Calculated properties

We ran r2SCAN meta-GGA on tetragonal Ni5Cu in P4/mmm, No. 123 and found that its unit cell volume (6 atoms) is 64.00 Å³.

We ran SG4 on rocksalt yttrium mononitride in Fm-3m, No. 225 and found that its unit cell volume (Z = 4) is 114.2 Å³.